r2SCAN+rVV10 run on Cs2Mg2Te3 in C2/m finished: cell volume = 559.9 Å³, number of formula units Z = 2, volume per atom = 39.99 Å³
r2SCAN meta-GGA run on ScAu2Al in Fm-3m finished: unit cell volume (16 atoms) = 281.0 Å³
r2SCAN+U+rVV10 run on orthorhombic LiMnIn2Cl5 in Cmc21 finished: conventional cell volume (36 atoms) = 901.4 Å³, volume per atom = 25.04 Å³
DFT-LDA run on trigonal CaAg2Se2 in P-3m1 finished: unit cell volume = 106.8 Å³, number of atoms in the cell = 5
r2SCAN meta-GGA run on orthorhombic Mn2FeGa in Imm2 finished: volume of the conventional unit cell (8 atoms) = 104.1 Å³, volume per atom = 13.01 Å³
LDA+U run on Cs2TlRhF6 in Fm-3m finished: unit cell volume (Z = 4) = 720.3 Å³, volume per atom = 18.01 Å³
r2SCAN meta-GGA run on BaTi4O9 in Pmmn finished: unit cell volume = 348.9 Å³, number of formula units Z = 2
PBEsol+D3 run on orthorhombic BiSeI in Pnma finished: volume of the conventional unit cell (Z = 4) = 372.3 Å³, volume per atom = 31.03 Å³